| Compound | Space group | Case | Method | Remark | Result |
|---|---|---|---|---|---|
| In₂SiTe | I4̄2d | valence-band holes | HSE06 + SOC | - | highest power factor over relaxation time (300 K) 6.2 ×10¹⁰ W/(m K² s); highest power factor over relaxation time (600 K) 22 ×10¹⁰ W/(m K² s); highest power factor over relaxation time (900 K) 46 ×10¹⁰ W/(m K² s) |
| CaMg2As2 | P-3m1 | - | r2SCAN meta-GGA | - | band gap's slope at 300 K (by vibrations at a fixed lattice) -0.25 meV/K; band gap's zero point shift (by vibrations at a fixed lattice) -70 meV; band gap's shift at 300 K (by vibrations at a fixed lattice) -115 meV |
| NaZr₂(PO₄)₃ (sodium dizirconium tris(phosphate)) | R3̄c | at 300 K | r2SCAN meta-GGA | - | isochoric heat capacity 1.94 MJ/(m³ K) |
| Cr₂NiRh₅ | I4/mmm | - | r2SCAN meta-GGA | - | log moment slope with log volume 2.18; hydrostatic bulk modulus 209 GPa |
| Y₃PdAg₂ | P4/mmm | - | PBEsol+DMFT | - | largest lasting moment of a d shell in the paramagnet 0.011 μB; largest instantaneous moment of a d shell 0.744 μB; mass enhancement of the quasiparticles 1.002 |
| BaAg₂Sn₂ | I4/mmm | - | r2SCAN meta-GGA | - | resistivity times mean free path along worst axis 25.9 ×10⁻¹⁶ Ω m² |
| Sc2Co2Ge2C | C2/m | - | r2SCAN meta-GGA | - | resistivity times mean free path along worst axis 37.1 ×10⁻¹⁶ Ω m² |
| K₃Na₃SbAs₂H₃ | R3 | - | r2SCAN+D3(BJ)-ATM | doubtful: it includes the strain energy of another functional's geometry | energy of mixing from KNaSbH and KNaAsH in the P3m1 structure 2.855 meV/atom |
| Ag₂GaScS₄ | I4̄ | - | DFT-LDA | - | lowest optical phonon at the zone centre (negative if imaginary) 31.97 cm⁻¹ |
| NbV2O6 | P1 | - | r2SCAN+U | - | mean electron mass 5.40 m_e |
| Hf3Se4Te2 | P3m1 | - | r2SCAN+D3(BJ) | - | lowest optical phonon at the zone centre (negative if imaginary) 17.03 cm⁻¹ |
| MnFeGe | Pnma | - | r2SCAN meta-GGA | - | plasma frequency 3.79 eV; rms Fermi velocity 4.96 ×10⁵ m/s; resistivity times mean free path 19.1 ×10⁻¹⁶ Ω m²; lowest plasma frequency 3.44 eV; highest plasma frequency 4.02 eV; resistivity times mean free path along best axis 17.0 ×10⁻¹⁶ Ω m² |
| SrZn11Al | C2/m | - | r2SCAN meta-GGA | - | absorption of a small sphere in water (400 to 700 nm) 7.5 μm²/μm³; absorption of a small sphere in water (700 to 1350 nm) 2.5 μm²/μm³ |
| K₅O₂Br | Cmcm | - | r2SCAN+rVV10 | - | electron mass (along b) 0.44 m_e; electron mass (along a) 0.48 m_e; electron mass (along c) 0.48 m_e |
| ordered BeSiAs₀.₅P₁.₅ | C2 | - | r2SCAN meta-GGA | - | band centre from the valence band top (filled shells, P 3p) -3.35 eV |
| BaAu3Bi3 | P63/m | - | r2SCAN, with independent particles | - | film's extinction coefficient k at 193 nm 1.82; film's refractive index n at 193 nm 1.24; thickness for an optical density of 3 at 193 nm 61 nm |